Sr2Sc2(B2O5)(BO3)2 (P-1, No. 2) by r2SCAN+U ΔSCF, scaled to measurement -> estimated position of the lowest-energy 4f–5d absorption of trivalent cerium 3.89 eV
BaYHO2 (Imma, No. 74) by r2SCAN+U ΔSCF, scaled to measurement -> estimated position of the lowest-energy 4f–5d absorption of trivalent cerium 2.03 eV